According to r2SCAN+rVV10, rhombohedral Rb₂K₂HgP₂ (No. 166) has an electrons per atom (filled shells, Rb 4p) of 6.0, a band centre from the valence band top (filled shells, Rb 4p) of -11.78 eV, an electrons per atom (filled shells, K 3p) of 6.0, a band centre from the valence band top (filled shells, K 3p) of -14.69 eV, an electrons per atom (filled shells, Hg 5d) of 9.9 and a band centre from the valence band top (filled shells, Hg 5d) of -7.13 eV.
According to r2SCAN+U, monoclinic Pb₂Mn₃(HPO₄)₂(PO₄)₂ (No. 14) has an electrons per atom (filled shells, Pb 6s) of 1.9, a band centre from the valence band top (filled shells, Pb 6s) of -6.18 eV, an electrons per atom (filled shells, Pb 6p) of 0.8, a band centre from the valence band top (filled shells, Pb 6p) of -4.46 eV, an electrons per atom (filled shells, Mn 3d) of 5.2 and a band centre from the valence band top (filled shells, Mn 3d) of -2.04 eV.
At the DFT-r2SCAN level, Li10Se4S (R-3m) shows an electrons per atom (filled shells, Se 4p) of 5.4, a band centre from the valence band top (filled shells, Se 4p) of -1.35 eV, an electrons per atom (filled shells, S 3p) of 5.4 and a band centre from the valence band top (filled shells, S 3p) of -1.71 eV.
At the r2SCAN+U level, cubic BiCu₃Ni₄O₁₂ (No. 204) shows an electrons per atom (filled shells, Bi 6s) of 1.9, a band centre from the Fermi level (filled shells, Bi 6s) of -8.22 eV, an electrons per atom (filled shells, Bi 6p) of 1.2, a band centre from the Fermi level (filled shells, Bi 6p) of -4.03 eV, an electrons per atom (filled shells, Cu 3d) of 9.1 and a band centre from the Fermi level (filled shells, Cu 3d) of -4.19 eV.
According to DFT-r2SCAN, SrZnO2 (R-3m) has an electrons per atom (filled shells, Zn 3d) of 9.8, a band centre from the valence band top (filled shells, Zn 3d) of -5.65 eV, an electrons per atom (filled shells, O 2p) of 5.3 and a band centre from the valence band top (filled shells, O 2p) of -1.36 eV.
According to DFT-r2SCAN, IrZn8Ga2 (C2/m) has an electrons per atom (filled shells, Ga 4p) of 3.2 and a band centre from the Fermi level (filled shells, Ga 4p) of -3.75 eV.
According to r2SCAN+rVV10, orthorhombic YO(NO₃) (No. 54) has an electrons per atom (filled shells, Y 4d) of 1.2, a band centre from the valence band top (filled shells, Y 4d) of -2.47 eV, an electrons per atom (filled shells, N 2p) of 1.8, a band centre from the valence band top (filled shells, N 2p) of -8.25 eV, an electrons per atom (filled shells, O 2p) of 4.6 and a band centre from the valence band top (filled shells, O 2p) of -2.86 eV.
At the DFT-r2SCAN level, tetragonal La₂Pd₃InGa₄ (No. 115) shows an electrons per atom (filled shells, Ga 4p) of 2.1 and a band centre from the Fermi level (filled shells, Ga 4p) of -2.56 eV.
According to DFT-r2SCAN, monoclinic AuZn₂Ga₈ (No. 12) has an electrons per atom (filled shells, Au 5d) of 9.5, a band centre from the Fermi level (filled shells, Au 5d) of -5.80 eV, an electrons per atom (filled shells, Zn 3d) of 10, a band centre from the Fermi level (filled shells, Zn 3d) of -7.97 eV, an electrons per atom (filled shells, Ga 4s) of 1.2 and a band centre from the Fermi level (filled shells, Ga 4s) of -6.10 eV.
According to DFT-r2SCAN, Nb3P6TeO24 (R3) has an electrons per atom (filled shells, Te 5p) of 1.5, a band centre from the valence band top (filled shells, Te 5p) of -9.07 eV, an electrons per atom (filled shells, O 2p) of 4.9 and a band centre from the valence band top (filled shells, O 2p) of -6.17 eV.
According to DFT-r2SCAN, Hf3NbC2N2 (R-3m) has an electrons per atom (filled shells, N 2p) of 4.2 and a band centre from the Fermi level (filled shells, N 2p) of -5.63 eV.
According to r2SCAN+rVV10, triclinic C₁₀H₁₁NTe (No. 2) has an electrons per atom (filled shells, Te 5s) of 1.7, a band centre from the valence band top (filled shells, Te 5s) of -10.30 eV, an electrons per atom (filled shells, Te 5p) of 3.6 and a band centre from the valence band top (filled shells, Te 5p) of -2.49 eV.
According to r2SCAN+rVV10, triclinic C₇H₇NO₅U (No. 2) has an electrons per atom (filled shells, U 5f) of 2.6, a band centre from the valence band top (filled shells, U 5f) of -1.89 eV, an electrons per atom (filled shells, C 2p) of 2.7, a band centre from the valence band top (filled shells, C 2p) of -4.61 eV, an electrons per atom (filled shells, O 2p) of 4.6 and a band centre from the valence band top (filled shells, O 2p) of -2.85 eV.
At the DFT-r2SCAN level, tetragonal Li₂PbTa₂O₇ (No. 139) shows an electrons per atom (filled shells, Pb 6s) of 1.9, a band centre from the valence band top (filled shells, Pb 6s) of -5.31 eV, an electrons per atom (filled shells, Pb 6p) of 0.8, a band centre from the valence band top (filled shells, Pb 6p) of -3.30 eV, an electrons per atom (filled shells, Ta 5d) of 2.3 and a band centre from the valence band top (filled shells, Ta 5d) of -3.95 eV.
At the DFT-r2SCAN level, tetragonal MnCo₂Zn (No. 123) shows an electrons per atom (filled shells, Mn 3d) of 5.8, a band centre from the Fermi level (filled shells, Mn 3d) of -2.11 eV, an electrons per atom (filled shells, Co 3d) of 8.0, a band centre from the Fermi level (filled shells, Co 3d) of -1.72 eV, an electrons per atom (filled shells, Zn 3d) of 9.9 and a band centre from the Fermi level (filled shells, Zn 3d) of -7.17 eV.
According to DFT-r2SCAN, tetragonal La₂RuIn₈ (No. 123) has an electrons per atom (filled shells, La 5d) of 2.5, a band centre from the Fermi level (filled shells, La 5d) of -2.13 eV, an electrons per atom (filled shells, La 4f) of 0.1, a band centre from the Fermi level (filled shells, La 4f) of -1.24 eV, an electrons per atom (filled shells, Ru 4d) of 7.6 and a band centre from the Fermi level (filled shells, Ru 4d) of -1.68 eV.